| Formula | Space group | System | Theory | Remark | Result |
|---|---|---|---|---|---|
| HfPtSi | Imm2, No. 44 | - | MACE-MPA-0 (machine-learned potential) | - | ΔH_f -1.06 eV per atom |
| BeIn₂O₄ | Pnma, No. 62 | - | r²SCAN | - | ΔH_f -2.12 eV per atom |
| MgZn₂O₃ | Imm2, No. 44 | point defect Al(Zn) | DD-RSH-CAM | - | (1+/0) charge transition level above the VBM 4.84 eV; donor ionization energy (1+/0) 0.06 eV |
| Pd₅AgSb | P4/mmm, No. 123 | - | r²SCAN | - | unscreened Drude plasma energy 5.62 eV; minimum Drude plasma frequency over polarization directions 5.32 eV; plasmonic FOM (−Re ε/Im ε) at 633 nm 0.36; fraction of incident sunlight absorbed by an opaque specimen 36 %; luminous transmittance T_lum for a 10 nm thin film 27 %; spectral width of the hyperbolic regime 0.00 eV |
| NiAs-type PtSb(101̄0) | P6₃/mmc, No. 194 | - | RPBE | - | adsorption energy of atomic hydrogen at the GGA-RPBE level -0.03 eV |
| YScO3 | P63cm | holes | HSE06 with spin–orbit coupling | - | (S²σ/τ)_max at T = 300 K 15 ×10¹⁰ W/(m K² s) |
| Tm₂Cu₂O₅ | Pna2₁, No. 33 | - | r²SCAN | - | max. phonon frequency 647 cm-1; highest long-wavelength LO phonon frequency ω_LO 643 cm-1; phonon band center 312 cm-1; Debye temp. (from avg. phonon frequency) 599 K; maximum phonon gap 26 cm-1; zero-point vibrational energy (ZPVE) 58.0 meV per atom |
| AgGaSiSe₄ | I4̄, No. 82 | point defect V(Ga), growth conditions giving the lowest defect formation energy | r²SCAN+rVV10 with HSE06 band edges | further charges may be stable | E_f(q = +3, E_F = E_VBM) 1.78 eV; E_f(q = +2, E_F = E_VBM) 1.64 eV; E_f(q = +1, E_F = E_VBM) 1.90 eV; E_f(q = 0, E_F = E_VBM) 2.36 eV; E_f(q = -1, E_F = E_VBM) 2.71 eV; E_f(q = -2, E_F = E_VBM) 4.03 eV |